Computed values

Ag1 S2 Y1 [P2₁/c] was studied in DFT-r2SCAN, where its cell volume V (16 atoms) equals 363.5 Å³.
Ga1 O2 S1 Y1 [P4mm] was studied in DFT-HSE06, where its cell volume V (Z = 1) equals 76.91 Å³.
Within DFT-r2SCAN, Hf1 Mo1 N6 Ti3 Zr1 [Cm] is found to have a cell volume V (Z = 2) of 250.3 Å³.
Within r2SCAN+U, Cu1 F6 V1 [P-1] is found to have a cell volume V of 197.1 Å³, a number of formula units Z of 2 and a volume per atom of 12.32 Å³.
F5 K1 [I4₁/amd] was studied in DFT-r2SCAN, where its cell volume V equals 358.4 Å³ and its number of formula units Z equals 4.
Within DFT-PBE, Cu3 Zn1 [Pm-3m] is found to have a cell volume V (Z = 1) of 50.15 Å³.
Pd2Li13 [P-1] was studied in DFT-PBEsol, where its cell volume V equals 252.9 Å³, its number of formula units Z equals 1 and its volume per atom equals 16.86 Å³.
Ga8 S1 Se5 Te2 [P3m1] was studied in PET-MAD-S 1.6+D3(BJ) (machine-learned potential), where its cell volume V equals 406.6 Å³ and its number of formula units Z equals 1.
Within DFT-r2SCAN, Al3 La1 Pt1 [I4mm] is found to have a cell volume V of 204.0 Å³, a number of atoms in the cell of 10 and a volume per atom of 20.40 Å³.
Ag2 Cs2 Hf1 S2 Se2 [C2] was studied in rev-vdW-DF2, where its cell volume V equals 547.3 Å³ and its number of atoms in the cell equals 18.
TlTaS3 [Pnma] was studied in DFT-PBE, where its cell volume V (20 atoms) equals 490.8 Å³ and its volume per atom equals 24.54 Å³.
Within SevenNet-l3i5 (machine-learned potential), C1 Nb1 Sn1 V1 [P-6m2] is found to have a cell volume V of 117.8 Å³ and a number of formula units Z of 2.
C1 N2 Nb2 V1 [I4/mmm] was studied in DFT-r2SCAN, where its cell volume V (12 atoms) equals 124.9 Å³.
As2 P1 Sb1 Si2 Zn2 [C2] was studied in DFT-PBEsol, where its cell volume V equals 351.4 Å³ and its number of atoms in the cell equals 16.
Within r2SCAN+rVV10, Ag2 In2 S1 Se3 [C2] is found to have a cell volume V (16 atoms) of 423.0 Å³.
Within DFT-HSE06, Ag2 O3 Sr2 [Fdd2] is found to have a cell volume V of 982.8 Å³, a number of atoms in the cell of 56 and a volume per atom of 17.55 Å³.
Within DFT-HSE06, cotunnite HfO₂ [Pnma] is found to have a cell volume V (Z = 4) of 118.7 Å³ and a volume per atom of 9.890 Å³.
Within MACE-MPA-0 (machine-learned potential), Ca3 La1 Mg4 [P4/mmm] is found to have a cell volume V (8 atoms) of 249.7 Å³ and a volume per atom of 31.22 Å³.
Tm2AlTe [Cmcm] was studied in r2SCAN+rVV10, where its cell volume V equals 410.7 Å³ and its number of formula units Z equals 4.
Co1 Fe1 Si4 [R-3m] was studied in MACE-MPA-0 (machine-learned potential), where its cell volume V (hexagonal axes) equals 233.9 Å³, its number of atoms in the cell equals 18 and its volume per atom equals 13.00 Å³.
Within PET-OMat-S (machine-learned potential), Co2 Ni1 Pt1 [Pmmm] is found to have a cell volume V (4 atoms) of 48.84 Å³.
Within r2SCAN+D4, Cd3 S2 Te1 [I-4m2] is found to have a cell volume V (Z = 2) of 336.7 Å³.
Within DFT-r2SCAN, CaNi3 [R-3m] is found to have a cell volume V (hexagonal axes) of 510.1 Å³ and a number of formula units Z of 9.
CuInSb [I4mm] was studied in DFT-HSE06, where its cell volume V equals 129.6 Å³ and its number of formula units Z equals 2.